| Crystal | Space group | Method | Remark | Result |
|---|---|---|---|---|
| Li6InSn | P-6m2 | r²SCAN | - | density of states within about 0.2 eV of the Fermi energy 0.387 states/eV per atom |
| Fr2NpCl6 | P-3m1 | r²SCAN+rVV10 | - | magnetization M 0.00 μB per atom |
| BS | R3m | r²SCAN+rVV10 | - | shortest B–B bond length 1.72 Å; NN B–S separation 1.95 Å |
| Ba3YAl2O8 | P2/c | r²SCAN | - | effective valence band density of states (300 K) 4.1e+20 cm⁻³; splitting between the top valence band and the next same-spin band 0.00 eV; energy offset to the valence-band maximum of the other spin channel 0.04 eV |
| La5P4F | I4 | r²SCAN+rVV10 | - | spectral extent of optical hyperbolicity 0.00 eV; average interband dielectric loss factor ε″ over the 800–2500 nm band 5.6 |
| LaSnSi | Cmcm | r²SCAN | - | resistivity–mean free path product along the worst axis 86.9 ×10⁻¹⁶ Ω m² |
| Rb3AcBr6 | P21/c | r²SCAN+rVV10 | - | Br 4p-band center vs. VBM (occupied states) -0.65 eV |
| FePtAl2 | Fm-3m | r²SCAN | - | real part of the dielectric function at 633 nm -3.7; absorptive part ε2 of the complex permittivity for 633 nm light 23 |
| C17H13CuN3O6 | C2 | r²SCAN+rVV10 | - | saturation magnetization 0.031 T |
| film of rhombohedral Ba3P2O8(0001) on rhombohedral Al2O3(0001) | - | r²SCAN+rVV10 | - | ideal work of separation 1.59 J m⁻²; shortest nearest-neighbor distance across the interface 1.86 Å; interfacial dipole energy -2.29 eV |
| Ba2Pd4In3Bi | P-4m2 | r²SCAN | - | Ba 5d projected DOS at the Fermi level (states/eV per Ba atom) 0.39; Pd 4d projected DOS at the Fermi level (states/eV per Pd atom) 0.18; In 5s projected DOS at the Fermi level (states/eV per In atom) 0.079; In 5p projected DOS at the Fermi level (states/eV per In atom) 0.54; Bi 6s projected DOS at the Fermi level (states/eV per Bi atom) 0.033; Bi 6p projected DOS at the Fermi level (states/eV per Bi atom) 0.41 |
| a-Ti0.9Sc0.1O1.95–1L-MoTe2 interface | - | r²SCAN with hybrid band edges | a learned potential made the glass; this method failed its lab check | valence band offset (hole barrier) 3.437 eV |
| CrOF | Cmcm | r²SCAN+U+rVV10 | - | fully spin-polarised energy range at the top of the valence band 2.07 eV; E_CBM(opposite spin) − E_CBM 0.92 eV |
| Y6Si2PSe3 | C2/m | r²SCAN | - | Vzz(Si) 0.11 ×10²¹ V/m²; ηQ(Si) 0.04; Vzz(P) 0.59 ×10²¹ V/m²; ηQ(P) 0.88 |
| film of hexagonal NbN(10-10) on cubic PbS(100) | - | r²SCAN+rVV10 | this method failed a lab check: work of separation | ideal work of separation 0.763 J m⁻² |
| RbNaHg2Br6 | R-3 | PBEsol+D3(BJ) | - | theoretical band gap Eg 2.12 eV |